- SrPd3Ga2 [#191]: DFT (r2SCAN) lowest Drude plasma frequency in any crystal direction 2.39 eV, max. eigenvalue of the ωp tensor 7.74 eV, vF (rms) 9.47 10⁵ m/s, resistivity–MFP product 22.0 10⁻¹⁶ Ω m², minimum ρλ over the transport axes 9.5 10⁻¹⁶ Ω m², ρλ along the worst axis 64.7 10⁻¹⁶ Ω m²